We ran HSE on Ni5Sb4O15 (P-3) and found that its volume of the conventional unit cell (Z = 2) is 506.4 Å³.
We ran HSE on the rubidium sodium zinc fluoride Rb2NaZnF6 (Fm-3m) and found that its cell volume V is 618.4 Å³ and its number of atoms in the cell is 40.
When the potassium cadmium antimonide KCdSb (P4/nmm) is calculated with r²SCAN, the cell volume (6 atoms) is 193.0 Å³ and the volume per atom is 32.17 Å³.
When copper(II) selenite (P-1) is calculated with DFT-LDA (remark: not the ground state), the unit cell volume (10 atoms) is 127.8 Å³.
When Cd3SeTe2 (P3m1) is calculated with DFT-LDA, the cell volume V (Z = 1) is 183.9 Å³.
When the mercury iridium sulfide HgIr2S4 (Fd-3m) is calculated with r2SCAN+rVV10, the conventional cell volume (Z = 8) is 1062 Å³ and the volume per atom is 18.96 Å³.
We ran GGA-PBEsol on intermetallic MnFe2Co3 (P4/mmm) and found that its volume of the conventional unit cell (Z = 1) is 66.73 Å³ and its volume per atom is 11.12 Å³.
When Zr2Se (P-3m1) is calculated with HSE12s, the unit cell volume (3 atoms) is 64.93 Å³.
We ran r2SCAN+rVV10 on the zinc gallium aluminum telluride ZnGaAlTe4 (I-4) and found that its unit cell volume is 423.9 Å³, its number of formula units Z is 2 and its volume per atom is 30.28 Å³.
We ran GGA-PBEsol on the sodium iron tin selenide Na2FeSnSe4 (I-4) (remark: not the ground state) and found that its unit cell volume is 449.0 Å³ and its number of formula units Z is 2.
We ran HISS on MgZr3N (Pmmm) and found that its unit cell volume (Z = 1) is 94.92 Å³.
We ran r2SCAN+rVV10 on AlSiSe (R-3m) and found that its unit cell volume (hexagonal axes) is 421.4 Å³, its number of atoms in the cell is 18 and its volume per atom is 23.41 Å³.
When the indium aluminum nitride InAlN2 (P3m1) is calculated with PET-OMAD-S (machine-learned potential), the unit cell volume is 51.68 Å³, the number of formula units Z is 1 and the volume per atom is 12.92 Å³.
When Sr3Zn3Al2 (Cmcm) is calculated with r²SCAN, the cell volume V (Z = 4) is 831.7 Å³ and the volume per atom is 25.99 Å³.
We ran DFT-LDA on the barium cobalt platinum phosphide BaCoPtP2 (I-4m2) and found that its unit-cell volume is 183.2 Å³, its number of atoms in the cell is 10 and its volume per atom is 18.32 Å³.
We ran r²SCAN on Mg4(CN2)N2 (Pnma) and found that its unit-cell volume (36 atoms) is 400.7 Å³.
We ran HSE on Ga5PAs3Sb (Imm2) and found that its unit cell volume is 470.4 Å³, its number of atoms in the cell is 20 and its volume per atom is 23.52 Å³.
When TlAlSSe (R3m) is calculated with optB88-vdW, the conventional cell volume (hexagonal axes, Z = 3) is 275.5 Å³.
We ran SevenNet-0 (machine-learned potential) on TaZr2TiN2 (Amm2) and found that its cell volume (12 atoms) is 176.4 Å³.
We ran BEEF-vdW on intermetallic CaLaNi (Cmcm) and found that its volume of the conventional unit cell is 359.9 Å³ and its number of atoms in the cell is 12.
When BiHg4S2Cl5 (P21) is calculated with r2SCAN+rVV10, the volume of the unit cell (Z = 2) is 673.4 Å³.
We ran r²SCAN on CoMnSe2 (P-4m2) and found that its unit cell volume is 91.92 Å³, its number of formula units Z is 1 and its volume per atom is 22.98 Å³.
We ran GGA-PBEsol on zinc-blende Si0.5Ge0.5 and found that its unit cell volume (8 atoms) is 171.6 Å³.
We ran GGA-PBEsol on bct tin (I4/mmm) and found that its conventional cell volume (2 atoms) is 52.30 Å³.